First-principles data

When PtCu<sub>3</sub>Al<sub>4</sub> (#123) is calculated with PET-MAD-S 1.6 (machine-learned potential), the volume of the unit cell is 107.3 Å³ and the number of atoms in the cell is 8. When Zn<sub>6</sub>S<sub>5</sub>Se (#115) is calculated with DFT-PBEsol, the cell volume is 236.5 Å³ and the number of formula units Z is 1. We ran DFT-r2SCAN on MgLa6In (P1) and found that its volume of the unit cell is 270.5 Å³, its number of formula units Z is 1 and its volume per atom is 33.81 Å³. When LuScTa<sub>2</sub>O<sub>8</sub> (#3) is calculated with DFT-PBE, the conventional cell volume is 149.0 Å³ and the number of formula units Z is 1. We ran DFT-r2SCAN on BaIn<sub>2</sub>Se<sub>4</sub> (#66) and found that its unit-cell volume (Z = 4) is 899.1 Å³ and its volume per atom is 32.11 Å³. We ran DFT-PBE on Al<sub>2</sub>InN<sub>3</sub> (#164) and found that its unit cell volume (6 atoms) is 59.98 Å³. When SnGe<sub>2</sub>STe<sub>2</sub> (#8) is calculated with PET-MAD-S 1.6 (machine-learned potential), the conventional cell volume (12 atoms) is 331.0 Å³. We ran DFT-PBE on Li<sub>2</sub>CaNi<sub>6</sub>Rh<sub>3</sub> (#166) and found that its unit cell volume (hexagonal axes, 36 atoms) is 513.4 Å³ and its volume per atom is 14.26 Å³. We ran DFT-PBEsol on KAuSe<sub>2</sub> (#127) and found that its unit-cell volume is 216.8 Å³ and its number of formula units Z is 2. We ran DFT-HSE06 on potassium cyanamide (K<sub>2</sub>CN<sub>2</sub>) (#12) and found that its unit-cell volume is 182.7 Å³ and its number of formula units Z is 2. We ran rVV10 on ZrP2O6F2 (P-3m1) and found that its unit cell volume (11 atoms) is 152.8 Å³ and its volume per atom is 13.89 Å³. We ran DFT-r2SCAN on MoAlB<sub>4</sub> (#191) and found that its volume of the conventional unit cell (Z = 1) is 51.48 Å³. When Bi<sub>2</sub>O(SeO<sub>3</sub>)(SeO<sub>4</sub>) (#2) is calculated with HSE06+D3, the cell volume (Z = 2) is 352.6 Å³. We ran r2SCAN+rVV10 on BaAc<sub>2</sub>MnS<sub>5</sub> (#140) and found that its volume of the conventional unit cell (36 atoms) is 931.0 Å³ and its volume per atom is 25.86 Å³. We ran DFT-r2SCAN on Mn<sub>2</sub>Al<sub>3</sub>Si (#99) and found that its cell volume V (6 atoms) is 77.58 Å³ and its volume per atom is 12.93 Å³. When TiAu<sub>6</sub>Al<sub>6</sub> (#71) is calculated with DFT-PBEsol, the unit cell volume (Z = 2) is 445.2 Å³. We ran PET-OMAD-S (machine-learned potential) on Ni2CuSn4 (R-3m) and found that its volume of the conventional unit cell (hexagonal axes) is 385.4 Å³ and its number of atoms in the cell is 21. We ran DFT-PBE on YNbO4 (I-4m2) and found that its unit-cell volume (12 atoms) is 181.0 Å³. We ran DFT-PBEsol on CdBiS<sub>2</sub>I (#12) and found that its unit cell volume (Z = 4) is 521.3 Å³ and its volume per atom is 26.06 Å³. When Ca<sub>2</sub>TiSnO<sub>6</sub> (#146) is calculated with MACE-MPA-0+D3(BJ) (machine-learned potential), the conventional cell volume (hexagonal axes) is 386.6 Å³ and the number of atoms in the cell is 30. When TiTa<sub>3</sub>Si<sub>2</sub>C<sub>6</sub> (#156) is calculated with PET-OMAD-S (machine-learned potential), the unit cell volume (12 atoms) is 151.5 Å³. We ran r2SCAN+rVV10 on NaBaLaBr<sub>6</sub> (#163) and found that its cell volume (Z = 2) is 668.0 Å³. When In<sub>4</sub>PAs<sub>2</sub>Sb (#25) is calculated with GFN1-xTB (tight binding), the unit-cell volume is 232.2 Å³ and the number of formula units Z is 1. When galena (PbS) (Fm-3m) is calculated with DFT (LDA), the volume of the unit cell (8 atoms) is 195.7 Å³. When Zr<sub>4</sub>AlB<sub>7</sub> (#187) is calculated with PET-OMAD-S (machine-learned potential), the volume of the unit cell (Z = 1) is 132.0 Å³. We ran PET-MAD-S 1.6 (machine-learned potential) on CPb<sub>3</sub> (#115) and found that its conventional cell volume (4 atoms) is 110.8 Å³. When ScNi (Pm-3m) is calculated with PET-OMAD-S (machine-learned potential), the unit cell volume is 30.40 Å³, the number of formula units Z is 1 and the volume per atom is 15.20 Å³. When BST50 (BaSrTi<sub>2</sub>O<sub>6</sub>) (#99) is calculated with DFT-r2SCAN, the unit cell volume (10 atoms) is 125.2 Å³. When PCl<sub>4</sub> (#113) is calculated with r2SCAN+D4, the unit cell volume is 555.2 Å³, the number of atoms in the cell is 20 and the volume per atom is 27.76 Å³. When TbNiGe2 (Cmcm) is calculated with revTPSS, the unit cell volume (Z = 4) is 276.2 Å³. We ran DFT (LDA) on alpha-tantalum and found that its volume of the conventional unit cell is 34.37 Å³ and its number of atoms in the cell is 2. When LiThNSe (#166) is calculated with PET-MAD-S 1.6 (machine-learned potential), the unit-cell volume (hexagonal axes, 24 atoms) is 457.1 Å³.